{"formula": "Sc4C3", "sg": "I-43d", "case": "temperature: 300, bands: hse06, carriers: electrons, doping: 19", "xc": "AMSET (r2SCAN's bands fitted to HSE06's, with spin-orbit coupling)", "Seebeck coefficient with 10¹⁹ electrons per cm³ at 300 K by AMSET [μV/K]": -244, "peak power factor with electrons at 300 K by AMSET [μW/(cm K²)]": 33.1, "peak power factor with electrons at 300 K by AMSET along the best axis [μW/(cm K²)]": 33.1, "ratio of the best axis's peak power factor with electrons at 300 K by AMSET to the worst axis's at that doping": 1.0, "peak figure of merit with electrons at 300 K for an assumed lattice": 0.64}